Calculated properties

When tetragonal CuTa$_2$Sb$_3$ [P$\bar{4}$m2] is calculated with LDA, the DOS within ~0.2 eV of E$_F$ is 0.562 states/eV per atom. When Mg on Ti's site next to Nb on Ti's site in rutile TiO2 [P42/mnm] is calculated with HSE06 (remark: sensitive to the host's soft mode), the metastable acceptor ionization energy (0/−) is 0.25 eV and the metastable E$_{CBM}$ - E(0/−) is 3.14 eV. We ran PBEsol on BrFFr3H [C2/m] and found that its ΔE$_f$ is -1.44 eV per atom. We ran r2SCAN on tetragonal V$_2$Ni$_9$Ga [P4/mmm] and found that its ħω_p is 2.45 eV, its Fermi velocity v$_F$ (rms) is 1.90 ×10⁵ m/s, its product of electrical resistivity ρ and carrier mean free path λ is 19.1 ×10⁻¹⁶ Ω m², its lowest Drude plasma frequency is 1.89 eV, its Drude plasma energy (maximum over directions) is 2.68 eV and its electrical resistivity times electron mean free path (ρ·λ) for transport along the best axis is 15.4 ×10⁻¹⁶ Ω m². We ran r2SCAN+rVV10 on Pr4Bi3 [I-43d] (remark: 4f levels left out) and found that its density of states at the Fermi level with spin-orbit coupling is 0.88 per eV per atom. We ran r2SCAN+rVV10 on monoclinic SnGeS$_3$ [P2$_1$/c] and found that its Pugh's ratio B/G is 1.23, its longitudinal speed of sound is 3.20 km s⁻¹, its transverse wave speed c$_T$ is 2.00 km s⁻¹, its average sound velocity is 2.20 km s⁻¹, its T$_{Debye}$ is 225 K and its theoretical minimum κ$_L$ is 0.47 W/m·K. When trigonal Y$_6$MnSi$_2$S$_{14}$ [P3] is calculated with r2SCAN and PBEsol+U (remark: signs depend on the cell's orientation), the piezoelectric stress coefficient e$_{11}$ is 0.00 C m⁻², the piezoelectric stress coefficient e$_{14}$ is 0.05 C m⁻², the piezoelectric stress coefficient e$_{15}$ is 0.24 C m⁻², the piezoelectric stress coefficient e$_{22}$ is 0.00 C m⁻², the piezoelectric stress coefficient e$_{31}$ is 0.47 C m⁻² and the piezoelectric stress coefficient e$_{33}$ is -1.90 C m⁻². We ran r2SCAN+rVV10 on CsZnNpTe3 [Cmcm] and found that its hull distance is 0.0 meV per atom, its atomization energy per atom is 3.64 eV per atom, its crystallographic density D$_x$ is 6.13 g/cm^3 and its formation energy E$_f$ calculated with spin–orbit coupling (SOC) is -1.082 eV per atom. When orthorhombic MgZn$_2$O$_3$ [Immm] is calculated with r2SCAN, the crystallographic density D$_x$ is 5.851 g/cm^3, the mean nearest-neighbor separation is 2.113 angstrom, the a-axis lattice constant is 3.009 angstrom, the b is 4.249 angstrom, the cell length c is 9.014 angstrom and the smallest separation between any zinc atom and another atom is 2.125 angstrom. We ran r2SCAN+rVV10 on Br4F2In2U [C2/m] and found that its net spin moment is 0.22 μB/atom. When the (10-10) surface of NiAs-type FeSb [P63/mmc] (ending in Sb over 2 Fe) is calculated with r2SCAN, the displacement of surface antimony atoms away from the middle of the slab is -0.08 angstrom. We ran r2SCANh on SrGa2As2O [P63mc] and found that its theoretical energy gap including spin-orbit interaction is 1.88 eV and its energy relative to competing phases is 16 meV per atom.